{"formula": "RuRh₂Al₈", "sg": "Immm", "xc": "r²SCAN", "unscreened plasma energy of free electrons [eV]": 3.66, "least unscreened plasma energy over polarisations [eV]": 3.00, "lowest plasmon [eV]": 18.51, "sunlight absorbed by an opaque piece [%]": 53, "daylight through a 10 nm film [%]": 30, "width of hyperbolic range [eV]": 0.00}
{"formula": "HgTl₂Pb₂", "sg": "I4/mmm", "xc": "r²SCAN", "unscreened plasma energy of free electrons [eV]": 6.76, "least unscreened plasma energy over polarisations [eV]": 6.53, "lowest plasmon [eV]": 10.46, "plasmonic quality −ε1/ε2 at 633 nm": 0.87, "sunlight absorbed by an opaque piece [%]": 25, "daylight through a 10 nm film [%]": 17}
{"formula": "CaInGe", "sg": "C2/m", "xc": "r²SCAN", "unscreened plasma energy of free electrons [eV]": 3.49, "least unscreened plasma energy over polarisations [eV]": 2.34, "lowest plasmon [eV]": 12.72, "sunlight absorbed by an opaque piece [%]": 45, "daylight through a 10 nm film [%]": 19, "width of hyperbolic range [eV]": 0.00}
{"formula": "Hf₃NiIr₂Zn₂Al", "sg": "Amm2", "xc": "r²SCAN", "unscreened plasma energy of free electrons [eV]": 3.09, "least unscreened plasma energy over polarisations [eV]": 2.48, "lowest plasmon [eV]": 17.97, "sunlight absorbed by an opaque piece [%]": 43, "daylight through a 10 nm film [%]": 23, "width of hyperbolic range [eV]": 0.00}
{"formula": "Ag8Zn3Al2", "sg": "C2/m", "xc": "r²SCAN", "unscreened plasma energy of free electrons [eV]": 5.36, "least unscreened plasma energy over polarisations [eV]": 5.02, "lowest plasmon [eV]": 7.56, "plasmonic quality −ε1/ε2 at 633 nm": 0.92, "sunlight absorbed by an opaque piece [%]": 26, "daylight through a 10 nm film [%]": 26}
{"formula": "Y₄Ni₃Au", "sg": "Pmm2", "xc": "r²SCAN", "unscreened plasma energy of free electrons [eV]": 3.99, "least unscreened plasma energy over polarisations [eV]": 2.47, "lowest plasmon [eV]": 12.39, "plasmonic quality −ε1/ε2 at 633 nm": 0.19, "sunlight absorbed by an opaque piece [%]": 39, "daylight through a 10 nm film [%]": 27}
{"formula": "TaNb₆In", "sg": "Pm3̄", "xc": "r²SCAN", "unscreened plasma energy of free electrons [eV]": 3.06, "lowest plasmon [eV]": 20.10, "plasmonic quality −ε1/ε2 at 633 nm": 0.19, "sunlight absorbed by an opaque piece [%]": 34, "daylight through a 10 nm film [%]": 17, "mean interband ε2 from 800 to 2500 nm": 72}
{"formula": "LaNi₂Cu₄", "sg": "I4/mmm", "xc": "r²SCAN", "unscreened plasma energy of free electrons [eV]": 4.02, "least unscreened plasma energy over polarisations [eV]": 3.26, "lowest plasmon [eV]": 11.63, "plasmonic quality −ε1/ε2 at 633 nm": 0.13, "sunlight absorbed by an opaque piece [%]": 39, "daylight through a 10 nm film [%]": 27}
{"formula": "NbMo₇", "sg": "P4/mmm", "xc": "r²SCAN", "unscreened plasma energy of free electrons [eV]": 6.89, "lowest plasmon [eV]": 11.20, "plasmonic quality −ε1/ε2 at 633 nm": 0.04, "sunlight absorbed by an opaque piece [%]": 33, "daylight through a 10 nm film [%]": 14, "width of hyperbolic range [eV]": 0.00}
{"formula": "LaY₃Ga₄", "sg": "P4/mmm", "xc": "r²SCAN", "unscreened plasma energy of free electrons [eV]": 4.08, "least unscreened plasma energy over polarisations [eV]": 3.91, "lowest plasmon [eV]": 13.31, "plasmonic quality −ε1/ε2 at 633 nm": 0.12, "sunlight absorbed by an opaque piece [%]": 39, "daylight through a 10 nm film [%]": 16}
{"formula": "YSc₂In", "sg": "I4̄m2", "xc": "r²SCAN", "unscreened plasma energy of free electrons [eV]": 2.13, "least unscreened plasma energy over polarisations [eV]": 1.96, "lowest plasmon [eV]": 12.77, "plasmonic quality −ε1/ε2 at 633 nm": 0.18, "sunlight absorbed by an opaque piece [%]": 45, "daylight through a 10 nm film [%]": 29}
{"formula": "Sr₃IrGe₃", "sg": "Cmcm", "xc": "r²SCAN", "unscreened plasma energy of free electrons [eV]": 2.58, "least unscreened plasma energy over polarisations [eV]": 1.20, "lowest plasmon [eV]": 13.27, "sunlight absorbed by an opaque piece [%]": 55, "daylight through a 10 nm film [%]": 32, "width of hyperbolic range [eV]": 0.19}
{"formula": "TaMnCoIr", "sg": "Pmmm", "xc": "r²SCAN", "unscreened plasma energy of free electrons [eV]": 4.42, "least unscreened plasma energy over polarisations [eV]": 3.72, "lowest plasmon [eV]": 15.89, "sunlight absorbed by an opaque piece [%]": 47, "daylight through a 10 nm film [%]": 21, "width of hyperbolic range [eV]": 0.00}
{"formula": "antiperovskite Fe₃PdN", "xc": "r²SCAN", "unscreened plasma energy of free electrons [eV]": 3.44, "sunlight absorbed by an opaque piece [%]": 48, "daylight through a 10 nm film [%]": 26, "mean interband ε2 from 800 to 2500 nm": 29}
{"formula": "Pd₃AuB", "sg": "C2/m", "xc": "r²SCAN", "unscreened plasma energy of free electrons [eV]": 5.94, "least unscreened plasma energy over polarisations [eV]": 5.54, "lowest plasmon [eV]": 21.49, "plasmonic quality −ε1/ε2 at 633 nm": 0.49, "sunlight absorbed by an opaque piece [%]": 34, "daylight through a 10 nm film [%]": 33}
{"formula": "Y₃Mn₂N₆", "sg": "I4/mmm", "xc": "r²SCAN", "unscreened plasma energy of free electrons [eV]": 3.30, "least unscreened plasma energy over polarisations [eV]": 0.24, "lowest plasmon [eV]": 12.60, "sunlight absorbed by an opaque piece [%]": 62, "daylight through a 10 nm film [%]": 44, "width of hyperbolic range [eV]": 0.64}
{"formula": "SrZnGa₂Sn", "sg": "Imm2", "xc": "r²SCAN", "unscreened plasma energy of free electrons [eV]": 4.07, "least unscreened plasma energy over polarisations [eV]": 2.40, "lowest plasmon [eV]": 12.65, "plasmonic quality −ε1/ε2 at 633 nm": 0.00, "sunlight absorbed by an opaque piece [%]": 37, "daylight through a 10 nm film [%]": 19}
{"formula": "Y₂Ru", "sg": "I4/mmm", "xc": "r2SCAN+rVV10", "unscreened plasma energy of free electrons [eV]": 3.65, "least unscreened plasma energy over polarisations [eV]": 3.09, "lowest plasmon [eV]": 12.39, "plasmonic quality −ε1/ε2 at 633 nm": 0.06, "sunlight absorbed by an opaque piece [%]": 46, "daylight through a 10 nm film [%]": 31}
{"formula": "NiAgBi2", "sg": "P-3m1", "xc": "r²SCAN", "unscreened plasma energy of free electrons [eV]": 5.37, "least unscreened plasma energy over polarisations [eV]": 3.90, "lowest plasmon [eV]": 14.17, "plasmonic quality −ε1/ε2 at 633 nm": 0.36, "sunlight absorbed by an opaque piece [%]": 34, "daylight through a 10 nm film [%]": 20}
{"formula": "LaScAu₂", "sg": "P4/mmm", "xc": "r²SCAN", "unscreened plasma energy of free electrons [eV]": 4.89, "least unscreened plasma energy over polarisations [eV]": 3.43, "lowest plasmon [eV]": 11.57, "plasmonic quality −ε1/ε2 at 633 nm": 0.16, "sunlight absorbed by an opaque piece [%]": 39, "daylight through a 10 nm film [%]": 31}
{"formula": "V₃Fe₄Ga", "sg": "R3̄m", "xc": "r²SCAN", "unscreened plasma energy of free electrons [eV]": 3.02, "lowest plasmon [eV]": 16.40, "sunlight absorbed by an opaque piece [%]": 42, "daylight through a 10 nm film [%]": 23, "width of hyperbolic range [eV]": 0.00, "mean interband ε2 from 800 to 2500 nm": 45}
{"formula": "ordered Ta₀.₂Nb₀.₈Ir", "sg": "P4/mmm", "xc": "r²SCAN", "unscreened plasma energy of free electrons [eV]": 7.44, "least unscreened plasma energy over polarisations [eV]": 6.98, "lowest plasmon [eV]": 13.40, "sunlight absorbed by an opaque piece [%]": 36, "daylight through a 10 nm film [%]": 14, "width of hyperbolic range [eV]": 0.00}
{"formula": "La₂Pd₂Ag₃", "sg": "C2/m", "xc": "r²SCAN", "unscreened plasma energy of free electrons [eV]": 3.66, "least unscreened plasma energy over polarisations [eV]": 2.78, "lowest plasmon [eV]": 9.61, "plasmonic quality −ε1/ε2 at 633 nm": 0.11, "sunlight absorbed by an opaque piece [%]": 45, "daylight through a 10 nm film [%]": 36}
{"formula": "Zr₂Pd₃", "sg": "Cmcm", "xc": "r²SCAN", "unscreened plasma energy of free electrons [eV]": 3.32, "least unscreened plasma energy over polarisations [eV]": 3.04, "lowest plasmon [eV]": 11.42, "sunlight absorbed by an opaque piece [%]": 48, "daylight through a 10 nm film [%]": 40, "width of hyperbolic range [eV]": 0.00}